Calculations on La4RuIn (space group No. 216) with r²SCAN yield a calculated band gap Eg of 0.00 eV.